## In4CuSbS8 (R3m)
HSE06+SOC results
undoped conductivity over relaxation time (300 K): 0.0040 ×10¹⁸ per Ω m s
undoped conductivity over relaxation time (600 K): 0.29 ×10¹⁸ per Ω m s
undoped conductivity over relaxation time (900 K): 1.3 ×10¹⁸ per Ω m s

## RuCoHfSc (P4mm)
r²SCAN results
volume: 16.2 Å³ per atom

## Ga2MgBa6 (Immm)
r²SCAN results
nearest neighbours (Ga–Ga): 2.50 Å
nearest neighbours (Ba–Ga): 3.39 Å
nearest neighbours (Ba–Mg): 3.74 Å

## ZrSc3Ag3S8 (R-3m), CB electrons
r2SCAN+SOC results
remark: The undoped crystal's own electrons and holes change the coefficient by 10 μV/K or more up to 10¹⁸ per cm³ at 900 K, and the second set's often at heavier doping and lower temperature too. Those values hang on the gap, and on giving electrons and holes the same relaxation time. r2SCAN usually makes a gap too narrow. HSE06 gives these bands a gap of 2.13 eV
Seebeck coefficient at 300 K (doping 1e+18 per cm³): -603 μV/K
Seebeck coefficient at 300 K (doping 1e+19 per cm³): -407 μV/K
Seebeck coefficient at 300 K (doping 1e+20 per cm³): -227 μV/K
Seebeck coefficient at 300 K (doping 1e+21 per cm³): -107 μV/K

## AgNaO (I4/mmm)
r²SCAN results
rms displacement along one axis at 0 K (Na): 0.064 Å
rms displacement along one axis at 0 K (Ag): 0.045 Å
rms displacement along one axis at 0 K (O): 0.059 Å

## Si2C3H6Cl4 (P-1)
r2SCAN+rVV10 results
mean Bader basin volume (Si): 4.6 Å³
mean Bader basin volume (C): 13.3 Å³
mean Bader basin volume (H): 6.7 Å³
mean Bader basin volume (Cl): 33.6 Å³

## film of Ir(100) [Fm-3m] on PbZrO3(001) [Pbam]
r2SCAN+rVV10 results
remark: this method failed a lab check: work of separation
work of separation: 1.88 J/m²

## LaWFe (Imma)
GGA-PBEsol results
formation energy: 0.34 eV per atom

## zincblende AlAs
r²SCAN results
band gap's slope at 300 K (by vibrations at a fixed lattice): -0.38 meV/K
band gap's zero point shift (by vibrations at a fixed lattice): -81 meV
band gap's shift at 300 K (by vibrations at a fixed lattice): -156 meV

## GaFeSc (Imma)
r²SCAN results
elastic constant (C11): 237 GPa
elastic constant (C12): 47.3 GPa
elastic constant (C13): 54.6 GPa
elastic constant (C22): 184 GPa
elastic constant (C23): 72.6 GPa
elastic constant (C33): 174 GPa

## Al2AuY3 (P4/mmm)
r²SCAN results
mean Bader basin volume (Y): 17.0 Å³
mean Bader basin volume (Au): 30.0 Å³
mean Bader basin volume (Al): 29.9 Å³

## orthorhombic perovskite ScYO3, Cd replacing Sc, 1 in 8
HSE results
calculated widest gap near the Fermi level: 4.859 eV
calculated gap between filled and empty levels: 0.494 eV
net spin moment of the cell: 1 μB
largest spin moment on one atom: 0.258 μB
lab value: ScYO3 (amorphous): band gap 6.0 eV (film)

## MnAuO3 (P21/m)
r2SCAN+U results
elastic constant (C44): 51.8 GPa
elastic constant (C55): 95.0 GPa
elastic constant (C66): 32.6 GPa
elastic constant (C15): 30.4 GPa
elastic constant (C25): -13.9 GPa
elastic constant (C35): 62.0 GPa

## film of Cu(100) [Fm-3m] on CaO(100) [Fm-3m]
r2SCAN+rVV10 results
shortest distance across: 2.16 Å
interface dipole: 2.18 eV

## SnNiAg2S4 (Fmm2)
HSE results
formation energy: -0.41 eV per atom

## InSiTe3 (P-31m)
BEEF-vdW results
volume: 33.9 Å³ per atom

## beta-MoMgO4, -1.5% biaxial strain in the (001) plane
r²SCAN results
energy relative to the unstrained cell: 3.867 meV/atom
mean in-plane stress, positive in tension: -2.831 GPa

## TiGa3 deposited on Si(110)
r2SCAN with HSE06 band edges results
remark: this method failed its lab check
electron barrier: 0.47 eV
hole barrier: 0.65 eV

## Rb2TbYO4 (P-3m1), V on Y's site
DD-RSH-CAM results
remark: 4f levels left out
transition level below conduction band (+2/+1): 5.24 eV
transition level above valence band (+1/0): 2.72 eV
transition level below conduction band (+1/0): 4.20 eV
transition level above valence band (0/-1): 5.14 eV

## ZrHf2Mg2 (I4/mmm)
r²SCAN results
interband ε2 (0.5 eV): 59
interband ε2 (0.75 eV): 50
interband ε2 (1 eV): 46
interband ε2 (1.25 eV): 39
interband ε2 (1.5 eV): 37
interband ε2 (2 eV): 22

## ReInBa4O8 (Cmmm)
r²SCAN results
electron effective mass: 7.10 electron masses

## VTaBa2S6 (C2/m)
r²SCAN results
electron effective mass: 1.00 electron masses

## GdPoAt (Pmmn)
HSE results
calculated band gap: 1.64 eV

## MgAl2S4 (P-42m)
HSE12 results
lowest optical phonon at the zone centre (negative if imaginary): 138.5 cm⁻¹